At the r²SCAN level, monoclinic Ni7Si3 (C2/m, no. 12) shows a bulk elastic modulus of 217 GPa.